Computed values

La2In2N3F3 (space group Pm) | SevenNet-l3i5+D3(BJ) (machine-learned potential) | unit cell volume (10 atoms) 160.8 Å³
Cu₄Au₃Zn₄ intermetallic (space group Immm) | r2SCAN | conventional cell volume 305.4 Å³ | number of formula units Z 2
zirconium chromium nitride ZrCrN₂ (space group P-6m2) | PET-OMat-S (machine-learned potential) (remark: not the ground state) | volume of the conventional unit cell (Z = 1) 50.37 Å³
Sn₃GeSi₂N₈ (space group Pm) | PBEsol | conventional cell volume 184.7 Å³ | number of formula units Z 1
rhombohedral lanthanum aluminum oxide (space group R-3c) | PBE | volume of the conventional unit cell (hexagonal axes) 334.4 Å³ | number of atoms in the cell 30
hexagonal cadmium(II) telluride | PBEsol | unit cell volume (4 atoms) 136.9 Å³
MnCoPtNi intermetallic (space group P4mm) | PBEsol | cell volume V (4 atoms) 49.34 Å³
Mg2Si (space group Fm-3m) | HSE06 | unit cell volume (Z = 4) 254.6 Å³